Simulation summary

| Formula | Symmetry | System | Method | Result |
|---|---|---|---|---|
| hcp Sc | P63/mmc | (10-11) surface, ending in Sc over Sc | DFT (r2SCAN) | outward relaxation of surface Sc atoms relative to the slab center -0.12 Å |
| SrInAsO | No. 186 | (10-10) facet, top layer half a plane of In2O2, then SrAs | DFT (r2SCAN) | outward relaxation of surface In atoms relative to the slab center -0.59 Å; outward relaxation of surface O atoms relative to the slab center -0.62 Å |
| Nb6RuPd | No. 200 | (110) facet, top layer half a plane of Nb, then 2 Nb and RuPd | DFT (r2SCAN) | outward relaxation of surface Nb atoms relative to the slab center -0.28 Å |
| Zn3Sn2O7 | Cmc21 | (110) surface, ending in O over Zn | DFT (r2SCAN) | outward relaxation of surface O atoms relative to the slab center 0.09 Å |